First-principles data

[PBEsol] monoclinic BeSn₂ZnTe₄ in C2/m, no. 12, under biaxial strain of -3% in the (001) plane: longest Be–neighbour distance in the first coordination sphere = 2.696 Å, lattice strain perpendicular to the (001) planes = 2.805 %
[r2SCAN] BeZnSe2 in Pna21: longest Be–neighbour distance in the first coordination sphere = 2.253 Å